According to r2SCAN+rVV10, CrVTe4 (P2/m) has a cell volume V (6 atoms) of 155.8 Å³.
At the HSE06 hybrid DFT level, InGa₂BP₄ (Pm) shows a unit cell volume (8 atoms) of 153.7 Å³.